Formula  Space group  Functional  Remark  Result
orthorhombic MoCr  #65  DFT (PBEsol)  -  volume of the conventional unit cell 53.56 Å³; number of atoms in the cell 4
tetragonal CsAuI₂Br  #139  r2SCAN+rVV10  -  volume of the conventional unit cell 761.2 Å³; number of formula units Z 4
Pa2O2Cl5  Cmmm  r2SCAN+rVV10  -  volume of the conventional unit cell 488.5 Å³; number of atoms in the cell 18; volume per atom 27.14 Å³
monoclinic Ca₂FeN₂  #12  MACE-MPA-0 (machine-learned potential)  not the ground state  volume of the conventional unit cell (Z = 4) 305.1 Å³
orthorhombic CaAuAg  #44  OFR2  -  volume of the conventional unit cell (12 atoms) 263.3 Å³
orthorhombic FeCoNi₂B₂  #42  MACE-MPA-0 (machine-learned potential)  -  volume of the conventional unit cell 211.1 Å³; number of atoms in the cell 24; volume per atom 8.794 Å³
tetragonal ZrNbCo₄Sn₂  #123  r2SCAN+rVV10  -  volume of the conventional unit cell 118.7 Å³; number of atoms in the cell 8
trigonal Ba₃Bi₂TeO₉  #165  revPBE  -  volume of the conventional unit cell 522.3 Å³; number of atoms in the cell 30
monoclinic RbCo₂O₃  #9  r2SCAN+U+rVV10  -  volume of the conventional unit cell (24 atoms) 341.0 Å³; volume per atom 14.21 Å³
monoclinic Hf₂TiN₃  #12  WC  -  volume of the conventional unit cell 130.6 Å³; number of atoms in the cell 12
cubic ZrIrCoZn  #216  DFT (PBEsol)  -  volume of the conventional unit cell (Z = 4) 231.1 Å³
trigonal TaSiC₂  #156  DFT (PBEsol)  -  volume of the conventional unit cell 48.77 Å³; number of atoms in the cell 4; volume per atom 12.19 Å³